DFT results

With PBE+U, we obtain for Ta2ZrCoO8 (P2) a cell volume of 143.8 Å³ and a number of atoms in the cell of 12.

With DFT (PBE), we obtain for PdNiCo2N (P4/mmm) a cell volume V (Z = 1) of 55.00 Å³ and a volume per atom of 11.00 Å³.

Calculations on TmCrB4 (Pbam) with DFT (r2SCAN) yield a cell volume (Z = 4) of 229.2 Å³.

Calculations on AgCNS (R3m) with DFT-LDA yield a volume of the unit cell (hexagonal axes, Z = 3) of 245.3 Å³.

Calculations on Zn4S3Se (Cm) with DFT (PBE) yield a unit cell volume of 334.8 Å³ and a number of formula units Z of 2.

With DFT (PBEsol), we obtain for Ag2TaNbO6 (R-3) a unit-cell volume (hexagonal axes, 30 atoms) of 358.2 Å³.

Calculations on SiGe (C2/c) with DFT (PBEsol) yield a unit cell volume of 340.7 Å³, a number of formula units Z of 8 and a volume per atom of 21.29 Å³.

With SevenNet-0+D3(BJ) (machine-learned potential), we obtain for HfSnGe2O8 (Cm) a conventional cell volume of 295.2 Å³ and a number of formula units Z of 2.

With mBEEF, we obtain for wurtzite MgTe (P63mc) a unit-cell volume (Z = 2) of 135.0 Å³ and a volume per atom of 33.76 Å³.

Calculations on MoWB (P4/mbm) with DFT (PBEsol) yield a cell volume V of 144.4 Å³ and a number of atoms in the cell of 12.

With DFT (r2SCAN), we obtain for In2Ca3O4 (P-3m1) a unit-cell volume (Z = 1) of 148.2 Å³.

Calculations on SiGe7 (P3m1) with DFT (PBE) yield a unit cell volume of 186.9 Å³ and a number of formula units Z of 1.

Calculations on MnCrCl4 (Fdd2) with r2SCAN+U yield a unit cell volume of 1102 Å³, a number of formula units Z of 8 and a volume per atom of 22.95 Å³.

With r2SCAN+rVV10, we obtain for double perovskite WCaBa2O6 (Fm-3m) a unit-cell volume (Z = 4) of 587.1 Å³.

With r2SCAN+rVV10, we obtain for NiRbPS4 (I4/mcm) a unit-cell volume (Z = 4) of 760.5 Å³.

Calculations on In2PAs (P-4m2) with GFN1-xTB (tight binding) yield a unit cell volume of 109.0 Å³ and a number of formula units Z of 1.